Computed values

Calculations on β-SrSi2 (No. 141) with PBE yield a cell volume (Z = 4) of 275.2 Å³ and a volume per atom of 22.93 Å³.
Calculations on Nb3RuCN2 (I4mm) with PBEsol yield a cell volume of 162.7 Å³ and a number of atoms in the cell of 14.